{"compound": "GaAlP2", "space_group": "R3m", "system": "P on Ga's site", "method": "r2SCAN with HSE06 band edges", "photoluminescence linewidth at room temperature for recombination of a valence-band hole with the defect in charge state +1 [eV]": 0.31}
{"compound": "BaCaSn6", "space_group": "P-6m2", "method": "r2SCAN", "bulk modulus [GPa]": 35}
{"compound": "FrLiS", "space_group": "P4/nmm", "method": "r2SCAN+rVV10", "bulk modulus [GPa]": 24}
{"compound": "Mg3V2O8", "space_group": "R-3m", "system": "Mo on V's site", "method": "r2SCAN with HSE06 band edges", "remark": "further charges may be stable", "(0/+1) donor level above the valence band [eV]": 3.91, "(0/+1) donor level below the conduction band [eV]": 1.07}
{"compound": "layered antiperovskite Br3Li7O2", "method": "r2SCAN", "rigidity modulus [GPa]": 27.8, "Young's modulus of elasticity [GPa]": 67.6, "Poisson's ratio (μ)": 0.21, "crystallographic density Dx [g/cm3]": 3.18, "bulk modulus of elasticity [GPa]": 38.5, "universal elastic anisotropy (AU)": 0.41}
{"compound": "Ni2O6TeZn", "space_group": "Pnnm", "method": "HSE06", "largest sphere-integrated Ni moment magnitude [Bohr magnetons]": 1.71}
{"compound": "Fe5RuTi6", "space_group": "Immm", "method": "r2SCAN", "rigidity modulus [GPa]": 116, "Young's modulus of elasticity [GPa]": 293, "Poisson's ratio (μ)": 0.27, "crystallographic density Dx [g/cm3]": 7.11, "bulk modulus of elasticity [GPa]": 209, "universal elastic anisotropy (AU)": 0.39}
{"compound": "AgAsSr", "space_group": "I41md", "method": "r2SCAN+rVV10", "small-sphere absorption in water over the 400–700 nm range [μm²/μm³]": 12, "small-sphere absorption in water over the 700–1350 nm range [μm²/μm³]": 1.7}
{"compound": "CaY2HfAs4", "space_group": "P2/m", "method": "r2SCAN", "magnitude of CQ(Hf) [MHz]": 663, "position of the highest-frequency peak in the hafnium NQR spectrum [MHz]": 141}
{"compound": "AlCrO6Ta", "space_group": "P42nm", "method": "HSE06", "largest sphere-integrated Cr moment magnitude [Bohr magnetons]": 1.74}
{"compound": "Cu2Sn3Sr2", "space_group": "Cmcm", "method": "r2SCAN", "N_4d(EF) of Sr in states/(eV·Sr atom)": 0.40, "N_3d(EF) of Cu in states/(eV·Cu atom)": 0.13, "N_5s(EF) of Sn in states/(eV·Sn atom)": 0.021, "N_5p(EF) of Sn in states/(eV·Sn atom)": 0.46}
{"compound": "HLi4Si2", "space_group": "Cmmm", "method": "r2SCAN", "formation energy per atom [eV per atom]": -0.31}